Simulation summary

[r²SCAN] tetragonal YbFeRhGe2 in I-4m2: average volume per atom = 17.1 Å^3/atom
[r²SCAN] Dy4MgS7 in Cm: modulus of rigidity = 40 GPa, Young's modulus = 103 GPa
[r²SCAN] AlN(10-10) covered by Ti5Si3: γ_int = 2.02 J m-2
[r2SCAN+rVV10] Si25.5La9.4O65.1 glass (remark: a learned potential made the glass; this method failed its lab check; its conductivities tend to be low): harmonic (Allen-Feldman) thermal conductivity at 100 K = 0.366 W/(m K), harmonic (Allen-Feldman) thermal conductivity at 150 K = 0.486 W/(m K), harmonic (Allen-Feldman) thermal conductivity at 200 K = 0.571 W/(m K), harmonic (Allen-Feldman) thermal conductivity at 250 K = 0.632 W/(m K), harmonic (Allen-Feldman) thermal conductivity at 400 K = 0.745 W/(m K), harmonic (Allen-Feldman) thermal conductivity at 500 K = 0.787 W/(m K)